First-principles data

DFT-r2SCAN predicts that tetragonal Mn₂Sn (P4/nmm) (remark: other calculations of this phase find no net moment) has a net magnetic moment of 7.64 μB/formula unit.
r2SCAN+rVV10 gives trigonal Sb₅Sn₄Te₃ (P3̄m1) a magnetic moment of 0.00 μB/formula unit.
r2SCAN+rVV10 predicts that cubic As₇Tc₃ (Im3̄m) has a magnetic moment of 0.00 μB/formula unit.
DFT-r2SCAN gives Ni2Ir3Ga3 (R-3m) (remark: the magnetic order is undecided) a magnetic moment of 0.00 μB per formula unit.
r2SCAN+rVV10 gives trigonal Ge₁₅In₁₆OsTe₄₈ (P31m) a total spin moment of 0.00 μB/formula unit.
DFT-PBEsol predicts that tetragonal Br₂Cr₂O₅Sr₃ (I4/mmm) (remark: another spin order may be lower) has a net moment of 6.0 μB per formula unit.
r2SCAN+rVV10 predicts that tetragonal CLa (I4/mmm) has a total magnetic moment of 0.93 μB per formula unit.
DFT-r2SCAN gives monoclinic CuNaSe₂TeTi (P2₁/m) a magnetic moment per formula unit of 0.00 μB.
DFT-HSE06 gives hexagonal MnPbSc (P6₃/mmc) (remark: another spin order may be lower) a total spin moment of 4.54 μB per formula unit.
DFT-r2SCAN gives BeO (Pnma) a magnetic moment per formula unit of 0.00 μB.
DFT-PBEsol predicts that orthorhombic MgRhSi (Pnma) has a total spin moment per formula unit of 0.00 μB.
PBE+U gives tetragonal Ba₅Mn₂O₁₀Sc (I4/mmm) (remark: another spin order may be lower) a total spin moment of 7.00 μB/formula unit.
DFT (LDA) gives B2 cobalt monoaluminide (remark: doubtful) a net moment per formula unit of 0.00 μB.
DFT-r2SCAN predicts that tetragonal Cl₂KTl (P4/mmm) has a net magnetic moment per formula unit of 0.00 μB.
r2SCAN+rVV10 predicts that orthorhombic Ag₁₇Rb₂ (Fmmm) has a total magnetic moment per formula unit of 0.00 μB.
DFT-r2SCAN gives V4SiTe4S4 (F-43m) a magnetic moment of 0.00 μB/formula unit.
DFT-PBEsol gives orthorhombic Mg₃O₄V (Cmmm) a magnetic moment of 0.00 μB per formula unit.
DFT-r2SCAN gives monoclinic GeIr₂Nb₂Si (P2₁/c) a magnetic moment per formula unit of 0.00 μB.
DFT-r2SCAN gives triclinic NbO₆SrW (P1̄) a net moment per formula unit of 0.00 μB.
DFT (LDA) gives tetragonal gadolinium oxytelluride (I4/mmm) (remark: other calculations of this phase find no net moment) a total spin moment per formula unit of 14.0 μB.
DFT (LDA) gives YTiGe (I4/mmm) a magnetic moment of 0.00 μB per formula unit.
DFT-r2SCAN predicts that K4P2O7 (Amm2) has a magnetic moment per formula unit of 0.00 μB.
MS2 gives tetragonal Fe₆GeSi (P4/mmm) (remark: doubtful: the cells may be in different spin or electronic states, so their differences needn't come from the stated change) a magnetic moment per formula unit of 8.03 μB.
r2SCAN+rVV10 gives orthorhombic ILa₃P₂ (Immm) a net moment of 0.00 μB/formula unit.